Computed values

## MgSi4C4O (P-3m1)
r2SCAN+rVV10 results
unit cell volume: 204.4 Å³
number of atoms in the cell: 20

## orthorhombic SiSe$_2$ (Ibam)
r2SCAN+D3 results
unit cell volume: 336.2 Å³
number of formula units Z: 4

## Nb$_4$W$_2$RuCu (R$\bar{3}$m)
HSE06 hybrid DFT results
unit cell volume (hexagonal axes): 385.9 Å³
number of formula units Z: 3
volume per atom: 16.08 Å³

## CaSn2Se3 (P-3m1)
MACE-MPA-0 (machine-learned potential) results
unit cell volume (6 atoms): 167.1 Å³
volume per atom: 27.85 Å³